{"formula": "BaMg2Bi2O8", "sg": "R-3, rhombohedral", "xc": "WC", "remark": "doubtful: it includes the strain energy of another functional's geometry", "ΔEf [eV per atom]": -1.6}
{"formula": "NaTl2SbO6", "sg": "R3", "xc": "DFT-HSE06", "calculated bandgap energy [eV]": 1.7}
{"formula": "Ac2MgVO6", "sg": "R-3, rhombohedral", "xc": "r²SCAN+U", "volume magnetization μ0M [T]": 0.094}
{"formula": "Fm-3m BaF2(111)/R-3 SbI3(0001) interface", "xc": "r²SCAN+rVV10", "work per unit area to separate the interface into two free surfaces [J m-2]": 0.266, "shortest distance across the interface [angstrom]": 3.52, "dipole potential step across the interface [eV]": -0.0739}
{"formula": "SrFeIrO6", "sg": "P312", "xc": "r²SCAN+U shifted to the HSE06 gap", "ordinary refractive index at 589 nm": 3.56, "refractive index n in the crystallographic c direction at λ = 589 nm": 2.34}
{"formula": "Nb2Co2Ni", "sg": "Immm, orthorhombic", "xc": "DFT-r2SCAN", "nearest-neighbour spacing d(Co–Co) [angstrom]": 2.20, "shortest Co–Ni distance [angstrom]": 2.37, "shortest Nb–Co distance [angstrom]": 2.47}
{"formula": "Mn2Cm3Sb3O14", "sg": "R-3m", "xc": "r²SCAN+U", "mean Bader charge on manganese atoms [e]": 1.56, "mean net Bader charge per curium atom [e]": 2.17, "mean Bader charge on antimony atoms [e]": 3.08, "mean Bader charge on oxygen atoms [e]": -1.35}
{"formula": "La3Ga", "sg": "Pm-3m", "xc": "DFT-r2SCAN", "ΔSC [meV]": 3.8, "relative spread of the superconducting gap [%]": 16, "London magnetic penetration depth [nm]": 100, "ξ [nm]": 4.1, "electronic specific heat coefficient γ including electron-phonon enhancement [mJ/(K² mol of formula units)]": 74, "total density of states at EF (spin up + spin down) [per eV per atom]": 1.63}